La2Cu3Si [Pmm2, #25] was studied in DFT-r2SCAN, where its electronic density of states near the Fermi level (within about 0.2 eV) equals 0.543 states/eV per atom, its Hill-averaged shear modulus G_H equals 19.94 GPa, its polycrystalline Young's modulus (Hill) equals 55.08 GPa, its Poisson's ratio (Voigt–Reuss–Hill average) equals 0.381, its longitudinal wave velocity of the polycrystalline aggregate equals 4.004 km s⁻¹ and its polycrystalline shear wave velocity equals 1.756 km s⁻¹.

FePdPt2O6 [Cmmm, #65] was studied in r2SCAN+U (remark: without LO-TO splitting), where its top zone-centre optical mode equals 720 cm⁻¹.

Within HSE06+SOC, holes in Mg(NO3)2 [Pa-3] (remark: The holes are so heavy that they may hop rather than move in bands, which the calculation assumes) is found to have a Seebeck coefficient at 900 K and a carrier concentration of 1e+18 cm⁻³ of 969 μV K⁻¹, a Seebeck coefficient at 900 K and a carrier concentration of 1e+19 cm⁻³ of 771 μV K⁻¹, a Seebeck coefficient at 900 K and a carrier concentration of 1e+20 cm⁻³ of 572 μV K⁻¹ and a Seebeck coefficient at 900 K and a carrier concentration of 1e+21 cm⁻³ of 373 μV K⁻¹.

CsInGa2Cl8 [P-3, #147] was studied in r2SCAN+rVV10, where its average volume of cesium atoms by Bader partitioning equals 38.2 Å3, its average volume of indium atoms by Bader partitioning equals 32.6 Å3, its average volume of gallium atoms by Bader partitioning equals 10.9 Å3 and its average volume of chlorine atoms by Bader partitioning equals 33.1 Å3.

An Au-for-Si substitution in amorphous SiN (atomic ratio Si:N = 42.9:57.1) (site-averaged) was studied in DFT-HSE06 (remark: this method failed its lab check in oxides; a learned potential made the glass; only 2 of 6 sites gave a value), where its effective U for charge state -1 equals 0.94 eV.

Ba2Pd2Al3 [C2/m, #12] was studied in DFT-r2SCAN, where its average volume of barium atoms by Bader partitioning equals 29.0 Å3, its average volume of palladium atoms by Bader partitioning equals 31.2 Å3 and its average volume of aluminum atoms by Bader partitioning equals 16.8 Å3.

CaAg2Au9 [R-3m, #166] was studied in DFT-r2SCAN, where its CIE 1976 lightness equals 83, its colour parameter a* equals 3, its b* equals 12 and its chroma C* equals 12.

Within Boltzmann equation in r2SCAN, with Li's mass set to 85.5, Li2B2S5 [Cmcm] (temperature: 300, mass of: Li, mass: 85.5) is found to have a wave-like tunneling fraction of the lattice thermal conductivity at 300 K from the Boltzmann transport equation in r2SCAN with the mass of one element altered of 12.00 %, a Γ_4ph/Γ_total of heat-carrying phonons at 300 K (r2SCAN, BTE, mass of one element changed) of 16.0 %, a phonon mean free path at 50% cumulative lattice thermal conductivity at 300 K (BTE, r2SCAN, one element's mass changed) of 23.4 nm, a lattice thermal conductivity along the a axis at 300 K from the Boltzmann transport equation in r2SCAN with the atomic mass of one element changed of 1.24 W/m·K, a phonon thermal conductivity along the b axis at T = 300 K from r²SCAN Boltzmann transport calculations with the mass of one atomic species modified of 0.99 W/m·K and a phonon thermal conductivity in the c direction at 300 K from the BTE with r2SCAN force constants and one element assigned a different mass of 1.42 W/m·K.

Electrons in Sc3O3(PO4) [R3m] was studied in r2SCAN+SOC, where its Seebeck coefficient at 300 K and a carrier concentration of 1e+18 cm⁻³ equals -761 μV K⁻¹, its Seebeck coefficient at 300 K and a carrier concentration of 1e+19 cm⁻³ equals -563 μV K⁻¹, its Seebeck coefficient at 300 K and a carrier concentration of 1e+20 cm⁻³ equals -364 μV K⁻¹ and its Seebeck coefficient at 300 K and a carrier concentration of 1e+21 cm⁻³ equals -162 μV K⁻¹.

FeRuBr6 [Cm, #8] was studied in r2SCAN+U+rVV10, where its average volume of iron atoms by Bader partitioning equals 10.4 Å3, its average volume of ruthenium atoms by Bader partitioning equals 14.0 Å3 and its average volume of bromine atoms by Bader partitioning equals 32.6 Å3.

LaCuAlGe2 [I-4m2] was studied in DFT-r2SCAN, where its lanthanum 5d occupation number per atom equals 2.2, its centre of gravity of the occupied La 5d states with respect to the Fermi energy equals -2.75 eV, its lanthanum 4f occupation number per atom equals 0.2, its centre of gravity of the occupied La 4f states with respect to the Fermi energy equals -1.62 eV, its copper 3d occupation number per atom equals 9.7 and its centre of gravity of the occupied Cu 3d states with respect to the Fermi energy equals -3.43 eV.

BaPd2Si [P6_3/mmc, #194] was studied in DFT-r2SCAN, where its plasma energy ħω_p equals 5.74 eV, its RMS Fermi velocity equals 7.45 ×10⁵ m/s, its ρλ equals 12.2 ×10⁻¹⁶ Ω m², its ω_p,min equals 1.24 eV, its largest principal plasma frequency equals 6.98 eV and its best-axis ρλ equals 8.39 ×10⁻¹⁶ Ω m².

Within r2SCAN+U, MnZrO3 [R3c] (at 300 K) is found to have a lattice thermal conductivity κ_L in the a direction of 6.9 W/m·K, a κ_ph ∥ b of 6.9 W/m·K and a lattice thermal conductivity along the c axis of 7.6 W/m·K.

Within mBEEF, SnGe5S6 [P2/m] (remark: doubtful: it includes the strain energy of another functional's geometry) is found to have a ΔH_f of -0.1 eV atom⁻¹.

Within r2SCAN+rVV10 shifted to the HSE06 gap, BaSrMnS3 [Cmcm, #63] is found to have a n(0) of 2.17, an ion-clamped dielectric constant of 4.71, a RI at 589 nm of 2.27, a long-wavelength Δn of 0.056, a birefringence at 589 nm of 0.076 and a V-number of 14.

Within r2SCAN+rVV10 with HSE06 band edges, a N-for-S substitution in CdAl4Sb4S [R3m, #160] (under the most favorable growth conditions for the defect) is found to have an E_f(q = 0, E_F = E_VBM) of 3.53 eV and an E_f(q = -1, E_F = E_VBM) of 3.58 eV.